We ran r²SCAN on Ba3Ag3Al (C2/m) and found that its number of electrons in occupied 5p states per Ba atom is 6.0, its DOS-weighted average of E − E_F over occupied Ba 5p states is -14.39 eV, its number of electrons in occupied 4d states per Ag atom is 9.9, its DOS-weighted average of E − E_F over occupied Ag 4d states is -5.03 eV, its number of electrons in occupied 3p states per Al atom is 2.9 and its DOS-weighted average of E − E_F over occupied Al 3p states is -1.89 eV.

When Ag2SnGeS4 (Pmn21) is calculated with r²SCAN, the number of electrons in occupied 4d states per Ag atom is 9.8, the VBM-referenced center of mass of the occupied Ag 4d partial DOS is -3.06 eV, the number of electrons in occupied 5s states per Sn atom is 1.8, the VBM-referenced center of mass of the occupied Sn 5s partial DOS is -5.44 eV, the number of electrons in occupied 5p states per Sn atom is 1.7 and the number of electrons in occupied 4s states per Ge atom is 1.2.

We ran r2SCAN+U on Ba2SrCu3O6 (P4/mmm, no. 123) and found that its number of electrons in occupied 5p states per Ba atom is 5.9, its DOS-weighted average of E − E_F over occupied Ba 5p states is -10.97 eV, its number of electrons in occupied 3d states per Cu atom is 9.3, its DOS-weighted average of E − E_F over occupied Cu 3d states is -3.40 eV, its number of electrons in occupied 2p states per O atom is 5.2 and its DOS-weighted average of E − E_F over occupied O 2p states is -2.15 eV.

When BaAg10Zn2 (Fmmm, no. 69) is calculated with r²SCAN, the number of electrons in occupied 5p states per Ba atom is 6.0, the DOS-weighted average of E − E_F over occupied Ba 5p states is -13.80 eV, the number of electrons in occupied 4d states per Ag atom is 9.9, the DOS-weighted average of E − E_F over occupied Ag 4d states is -4.89 eV, the number of electrons in occupied 3d states per Zn atom is 10 and the DOS-weighted average of E − E_F over occupied Zn 3d states is -7.63 eV.